Q: What does DFT-r2SCAN give for the (101) surface of HfTi5C4 (C2/m)?
A: The electron work function is 4.50 eV.

Task: estimate the r2SCAN+D3(BJ) result for a two-dimensional structure of Nb₂Se₃ (P3m1) (number of layers: 1) (remark: doubtful).
Answer: electron work function 5.28 eV

Q: What does HISS give for Ag₈Sc(110) surface (I4/mmm) (film thickness 12.2 Å)?
A: The electron work function is 3.98 eV.

Task: estimate the DFT-r2SCAN result for Ni₂Zr₂Hf(20-1) surface (C2/m) (ISPIN = 1).
Answer: electron work function 3.18 eV

Task: estimate the DFT-r2SCAN result for Al₂CaGe₂(001) surface (I4/mmm).
Answer: electron work function 2.60 eV

Task: estimate the r2SCAN+rVV10 result for Ru₃LaC(210) surface (Pm-3m).
Answer: electron work function 3.72 eV

Q: What does DFT-r2SCAN give for the (001) surface of MnNi5 (Cmmm) (ending in MnNi2 over 3 Ni)?
A: The electron work function is 4.60 eV.

Task: estimate the DFT-r2SCAN result for the (101) surface of Li2LaAu (Pmmn).
Answer: electron work function 2.89 eV

Q: What does DFT-r2SCAN give for ordered Sr₀.₅Ca₁.₅Sn(011) surface (Pmc2₁) (terminated by Sr over CaSn)?
A: The electron work function is 2.60 eV.

Task: estimate the vdW-DF-C09 result for Zn₂CuAg(11-20) surface (R-3m) (film thickness 4.1 Å).
Answer: electron work function 3.71 eV

Q: What does DFT-HSE06 give for NbTiGe(10-10) surface (P-62m) (film thickness 17.8 Å)?
A: The electron work function is 4.15 eV.

Task: estimate the DFT-PBEsol result for IrFe₃Ba₂As₄(010) surface (C222) (ISPIN = 1).
Answer: electron work function 1.39 eV

Q: What does DFT-r2SCAN give for the (10-10) surface of Fe2Co3Ge (P-3m1) (ending in CoGe over FeCo)?
A: The electron work function is 4.43 eV.

Task: estimate the DFT-r2SCAN result for Th₄Si₃S(100) surface (I4/mmm).
Answer: electron work function 3.39 eV

Q: What does DFT-r2SCAN give for the (131) surface of Ti2ZnAl3 (Cmmm)?
A: The electron work function is 4.42 eV.

Task: estimate the DFT-HSE06 result for PtTa₅(010) surface (Cmmm) (film thickness 20.2 Å).
Answer: electron work function 4.66 eV